compound  space group  functional  CIE 1976 lightness  CIE 1976 a* coordinate  CIELAB b* (+ yellow, − blue)  chroma in the CIE L*a*b* colour space
TbCuAl  P-62m  r²SCAN  78  0.00  0.00  0.00